First-principles data

La2Pt4CuSn3 (P-4m2) by DFT (r2SCAN) -> formation energy relative to the convex hull 54 meV atom⁻¹, cohesive energy per atom 5.30 eV/atom, DOS(E_F) 0.47 per eV per atom, γ_bare 11.1 mJ/(mol K²), crystal density 11.27 g/cm³, formation energy E_f calculated with spin–orbit coupling (SOC) -0.850 eV/atom